Calculated properties

Q: What does r2SCAN give for cubic TiVRu₂ in Fm3̄m?
A: The energy of mixing from VRu and TiRu in the Pm-3m structure is 17.89 meV/atom.